Calculations on TiN(001) on NaCl(001) (rock salt structure) with r²SCAN+rVV10 with HSE06 band edges yield an Ec − EF at the interface of 1.54 eV.